DFT results

| Formula | Space group | Theory | Result |
|---|---|---|---|
| SrRhPdGa2 | I-4m2 | r2SCAN | Rh 4d PDOS per atom integrated over occupied states 8.5; Rh 4d-band center vs. E_F (occupied states) -2.38 eV; Pd 4d PDOS per atom integrated over occupied states 9.3; Pd 4d-band center vs. E_F (occupied states) -3.54 eV; Ga 4s PDOS per atom integrated over occupied states 1.3; Ga 4s-band center vs. E_F (occupied states) -6.56 eV |
| Y2CSe | P6_3/mmc | r2SCAN | Y 4d PDOS per atom integrated over occupied states 1.8; C 2p PDOS per atom integrated over occupied states 3.4; occupied C 2p band center relative to the valence band maximum -1.16 eV; Se 4p PDOS per atom integrated over occupied states 4.7; occupied Se 4p band center relative to the valence band maximum -3.19 eV |
| HfZr | Pmma | r2SCAN | Hf 5d PDOS per atom integrated over occupied states 3.0; Hf 5d-band center vs. E_F (occupied states) -1.67 eV; Zr 4d PDOS per atom integrated over occupied states 3.1; Zr 4d-band center vs. E_F (occupied states) -1.66 eV |
| La3FeBr3 | P2_1/m | r²SCAN+rVV10 | La 5d PDOS per atom integrated over occupied states 2.0; occupied La 5d band center relative to the valence band maximum -2.22 eV; La 4f PDOS per atom integrated over occupied states 0.2; occupied La 4f band center relative to the valence band maximum -1.71 eV; Fe 3d PDOS per atom integrated over occupied states 7.0; occupied Fe 3d band center relative to the valence band maximum -1.54 eV |
| Rh2InGa2 | P4/mbm | r2SCAN | Rh 4d PDOS per atom integrated over occupied states 8.4; Rh 4d-band center vs. E_F (occupied states) -2.87 eV; In 5s PDOS per atom integrated over occupied states 1.1; In 5s-band center vs. E_F (occupied states) -6.00 eV; In 5p PDOS per atom integrated over occupied states 1.8; In 5p-band center vs. E_F (occupied states) -4.73 eV |
| Ba5Ca2 | C2/c | r2SCAN | Ba 5p PDOS per atom integrated over occupied states 6.0; Ba 5p-band center vs. E_F (occupied states) -14.63 eV |
| SrZnGa2Sn | Imm2 | r2SCAN | Sn 5s PDOS per atom integrated over occupied states 1.5; Sn 5s-band center vs. E_F (occupied states) -7.56 eV; Sn 5p PDOS per atom integrated over occupied states 3.0; Sn 5p-band center vs. E_F (occupied states) -3.37 eV |
| Ti3PtC | Imma | r2SCAN | Ti 3d PDOS per atom integrated over occupied states 2.8; Ti 3d-band center vs. E_F (occupied states) -2.39 eV; Pt 5d PDOS per atom integrated over occupied states 8.8; Pt 5d-band center vs. E_F (occupied states) -4.07 eV; C 2p PDOS per atom integrated over occupied states 3.5; C 2p-band center vs. E_F (occupied states) -3.61 eV |
| CoGaRhS4 | P4122 | r2SCAN | Co 3d PDOS per atom integrated over occupied states 7.7; Co 3d-band center vs. E_F (occupied states) -1.92 eV; Ga 4s PDOS per atom integrated over occupied states 1.0; Ga 4s-band center vs. E_F (occupied states) -8.48 eV; Ga 4p PDOS per atom integrated over occupied states 1.7; Rh 4d PDOS per atom integrated over occupied states 7.8 |
| Ba5Nd8Mn4O21 | I4/m | r²SCAN+U | O 2p PDOS per atom integrated over occupied states 5.0; occupied O 2p band center relative to the valence band maximum -3.09 eV |
| YCu3S3 | R-3 | r2SCAN | Y 4d PDOS per atom integrated over occupied states 2.0; Cu 3d PDOS per atom integrated over occupied states 9.7; occupied Cu 3d band center relative to the valence band maximum -2.33 eV; S 3p PDOS per atom integrated over occupied states 4.9; occupied S 3p band center relative to the valence band maximum -4.34 eV |
| HfZr5 | Cmmm | r2SCAN | Hf 5d PDOS per atom integrated over occupied states 3.0; Hf 5d-band center vs. E_F (occupied states) -1.45 eV; Zr 4d PDOS per atom integrated over occupied states 3.1; Zr 4d-band center vs. E_F (occupied states) -1.41 eV |
| CsCO2N6 | P2_1/c | r2SCAN | N 2p PDOS per atom integrated over occupied states 2.9; occupied N 2p band center relative to the valence band maximum -4.38 eV |
| CaIrGa2Al2 | Pmma | r2SCAN | Ir 5d PDOS per atom integrated over occupied states 8.2; Ir 5d-band center vs. E_F (occupied states) -3.39 eV; Ga 4s PDOS per atom integrated over occupied states 1.2; Ga 4s-band center vs. E_F (occupied states) -6.26 eV; Ga 4p PDOS per atom integrated over occupied states 2.4; Ga 4p-band center vs. E_F (occupied states) -2.82 eV |
| PbZr(PO4)2 | C2/m | r2SCAN | P 3p PDOS per atom integrated over occupied states 1.0; occupied P 3p band center relative to the valence band maximum -4.93 eV; O 2p PDOS per atom integrated over occupied states 5.0; occupied O 2p band center relative to the valence band maximum -2.69 eV |
| Li8N2Te | I4_1md | r2SCAN | N 2p PDOS per atom integrated over occupied states 5.0; occupied N 2p band center relative to the valence band maximum -0.97 eV; Te 5s PDOS per atom integrated over occupied states 1.7; occupied Te 5s band center relative to the valence band maximum -10.91 eV; Te 5p PDOS per atom integrated over occupied states 5.2; occupied Te 5p band center relative to the valence band maximum -2.58 eV |
| Hf2Co3Ga4 | Fmmm | r2SCAN | Ga 4p PDOS per atom integrated over occupied states 2.3; Ga 4p-band center vs. E_F (occupied states) -3.70 eV |
| Sc2Nb3Si4 | P2_1/c | r2SCAN | Sc 3d PDOS per atom integrated over occupied states 1.9; Sc 3d-band center vs. E_F (occupied states) -1.83 eV; Nb 4d PDOS per atom integrated over occupied states 4.4; Nb 4d-band center vs. E_F (occupied states) -2.31 eV; Si 3p PDOS per atom integrated over occupied states 2.9; Si 3p-band center vs. E_F (occupied states) -3.17 eV |
| Sc2BiAs | P6_3/mmc | r2SCAN | As 4s PDOS per atom integrated over occupied states 1.6; As 4s-band center vs. E_F (occupied states) -11.09 eV; As 4p PDOS per atom integrated over occupied states 4.1; As 4p-band center vs. E_F (occupied states) -3.05 eV |
| weberite Na2NiInF7 | - | r²SCAN+U | F 2p PDOS per atom integrated over occupied states 5.7; occupied F 2p band center relative to the valence band maximum -2.68 eV |
| ScInGa2 | P4/mmm | r2SCAN | Sc 3d PDOS per atom integrated over occupied states 2.1; Sc 3d-band center vs. E_F (occupied states) -2.07 eV; In 5s PDOS per atom integrated over occupied states 1.0; In 5s-band center vs. E_F (occupied states) -6.01 eV; In 5p PDOS per atom integrated over occupied states 2.0; In 5p-band center vs. E_F (occupied states) -4.03 eV |
| C8H2I3NO4Pb | P3_1 | r²SCAN+rVV10 | Pb 6s PDOS per atom integrated over occupied states 1.9; occupied Pb 6s band center relative to the valence band maximum -6.17 eV; Pb 6p PDOS per atom integrated over occupied states 0.9; occupied Pb 6p band center relative to the valence band maximum -4.22 eV; C 2p PDOS per atom integrated over occupied states 2.3; occupied C 2p band center relative to the valence band maximum -5.61 eV |
| CaAgSi | Imm2 | r2SCAN | Ag 4d PDOS per atom integrated over occupied states 9.8; Ag 4d-band center vs. E_F (occupied states) -5.73 eV; Si 3p PDOS per atom integrated over occupied states 3.7; Si 3p-band center vs. E_F (occupied states) -2.99 eV |
| Ti4WIr3 | I4/mmm | r2SCAN | Ti 3d PDOS per atom integrated over occupied states 2.8; Ti 3d-band center vs. E_F (occupied states) -2.94 eV; W 5d PDOS per atom integrated over occupied states 5.3; W 5d-band center vs. E_F (occupied states) -2.28 eV; Ir 5d PDOS per atom integrated over occupied states 7.9; Ir 5d-band center vs. E_F (occupied states) -4.00 eV |